First-principles data

When Fe$_2$NaKCl$_6$ (C2/c, #15) is calculated with r²SCAN+U+rVV10, the energy above hull is 54 meV/atom and the density is 2.50 g/cm³.
When Fe3HfNbW (R3m) is calculated with r2SCAN meta-GGA, the density is 11.55 g/cm³, the energy above competing phases is 83 meV/atom, the cohesive energy is 5.86 eV/atom and the states at Fermi level is 0.71 per eV per atom.
We ran r2SCAN meta-GGA on Ga$_4$Pt$_2$Ti$_3$ (C2/m, #12) (remark: metallic, and in good metals electrons carry most of the heat) and found that its bulk over shear modulus is 1.97, its longitudinal sound speed is 5.06 km/s, its transverse sound speed is 2.79 km/s, its mean sound speed is 3.11 km/s, its Debye temperature is 370 K and its minimum lattice thermal conductivity is 0.95 W/(m K).
We ran r²SCAN+rVV10 and r²SCAN on FeTa2S6 (Cm) and found that its largest shear thickness coupling k2 is 3.4 %, its largest clamped film e31f is 0.79 C/m² and its largest harvesting figure is 3.8 GPa.
When Mn2Ni (Pnma) is calculated with r²SCAN+DMFT at 600 K with a fixed double counting, paramagnetic, the paramagnet's gap by DMFT is 0.0 eV, the largest instantaneous local moment along one axis by DMFT is 3.57 μB and the paramagnet's largest lasting local moment along one axis by DMFT is 3.36 μB.
When Pt$_2$Sr$_3$Ge$_4$ (C2/m, #12) is calculated with r2SCAN meta-GGA, the volume is 24.6 Å³/atom.
We ran r2SCAN meta-GGA on AuZr$_2$ (I4/mmm, #139) and found that its field gradient Vzz (Zr) is 0.42 ×10²¹ V/m², its field gradient's asymmetry (Zr) is 0.00, its quadrupole coupling size (Zr) is 1.77 MHz and its highest NQR line (Zr) is 0.530 MHz.
We ran r²SCAN + SOC on In2HfS3 (P21/m) (remark: The undoped crystal's own electrons and holes change the coefficient by 10 μV/K or more up to 10¹⁹ per cm³ at 300 K, up to 10²⁰ at 600 K and up to 10²⁰ at 900 K, and the second set's often at heavier doping and lower temperature too. Those values, of which some even have their sign reversed, hang on the gap, and on giving electrons and holes the same relaxation time. r2SCAN usually makes a gap too narrow. HSE06 gives these bands a gap of 0.11 eV) and found that its undoped Seebeck coefficient (300 K) is -4 μV/K, its undoped Seebeck coefficient (600 K) is -23 μV/K and its undoped Seebeck coefficient (900 K) is -34 μV/K.
We ran r²SCAN+rVV10 on GeSb$_4$Te$_6$S (P$\bar{3}$m1, #164) and found that its electron mass (in the ab plane) is 0.17 m_e and its electron mass (along c) is 0.49 m_e.
When the (011) surface of LaCuO3 (Cmme) is calculated with r²SCAN+U, the surface ionization energy is 5.03 eV.
We ran r²SCAN+rVV10 with HSE06 band edges on Si at the Al position in SnAlCuSe$_4$ (I$\bar{4}$, #82) (optimal growth conditions for forming the defect) and found that its formation energy with Fermi level at valence band top (charge +1) is -0.45 eV and its formation energy with Fermi level at valence band top (charge -1) is 2.32 eV.
When Ga8SbAs7 (F-43m) (at 300 K) is calculated with r2SCAN meta-GGA, the cubic forces at classical thermal displacements percent of harmonic is 16 and the four phonon percent of heat carrying phonons scattering is 9.
When Ni$_2$YSrAs$_2$ (P$\bar{3}$m1, #164) is calculated with r2SCAN meta-GGA (remark: metallic, and in good metals electrons carry most of the heat), the bulk over shear modulus is 1.91, the longitudinal sound speed is 5.03 km/s, the transverse sound speed is 2.79 km/s, the mean sound speed is 3.11 km/s, the Debye temperature is 342 K and the minimum lattice thermal conductivity is 0.81 W/(m K).
When Zr2Ni2P3 (C2/m) is calculated with r2SCAN meta-GGA, the ratio of the second-greatest to the greatest of the three principal plasma energies is 0.95, the share of sunlight that a flat surface absorbs is 47 %, the transmittance of daylight through a film 10 nm thick is 27 %, the plasmonic quality −ε1/ε2 at 633 nm is 0.00, the reflectance at 633 nm is 48 % and the contrast of the reflectance between polarisations at 633 nm is 3 points.
When CrMgO$_3$ (Pnma, #62) is calculated with r²SCAN+U, the mean spins with what they induce (Cr) is 2 μB.
When the (110) TiSi$_2$O$_6$ surface (C2/c, #15) (top layer O, then TiO) is calculated with r2SCAN meta-GGA, the calculated gap at face is 3.67 eV.
When amorphous N55Si45 at 3.076 g/cm³ is calculated with r²SCAN+rVV10 (remark: a learned potential made the glass; this method failed its lab check; its conductivities tend to be low), the Allen-Feldman thermal conductivity (600 K) is 1.88 W/(m K).
We ran HSE06 hybrid DFT on AuIrS$_4$ (P2/m, #10) and found that its volume is 18.8 Å³/atom.
We ran r²SCAN+rVV10 on CdMg$_3$RbSb$_3$ (Pmm2, #25) and found that its bulk modulus is 26 GPa.
We ran r2SCAN meta-GGA on Al$_3$MnLa$_2$ (R$\bar{3}$m, #166) and found that its site moments (Mn) is 3.98 μB and its site moments (Al) is -0.05 μB.
We ran DFT-LDA on MgScPtRh (F-43m) (remark: doubtful: the average over energy may be far from the value at the Fermi level itself, and can even change the other way) and found that its density of states within about 0.2 eV of the Fermi level is 0.448 states/eV per atom.
When Mg(HSeO$_3$)$_2$·4H$_2$O (C2/c, #15) is calculated with r²SCAN+rVV10, the shear modulus is 10.9 GPa, the Young's modulus is 29.4 GPa, the Poisson ratio is 0.35, the density is 2.48 g/cm³, the hydrostatic bulk modulus is 31.0 GPa and the universal anisotropy index is 2.4.
We ran r²SCAN+U+rVV10 on NiLiCl$_4$ (P$\bar{1}$, #2) and found that its Neel temperature is 29 K, its mean field temperature is 37 K, its Curie Weiss temperature is -4.0 K, its magnon bandwidth is 24 meV, its fastest magnon speed is 8.6 km/s and its slowest magnon speed is 5.1 km/s.
We ran HSE06 + SOC on n-type conduction in C$_{26}$H$_{32}$N$_4$O$_8$Zn (P$\bar{1}$, #2) and found that its Seebeck coefficient at 600 K (doping 1e+18 per cm³) is -732 μV/K, its Seebeck coefficient at 600 K (doping 1e+19 per cm³) is -534 μV/K, its Seebeck coefficient at 600 K (doping 1e+20 per cm³) is -335 μV/K and its Seebeck coefficient at 600 K (doping 1e+21 per cm³) is -132 μV/K.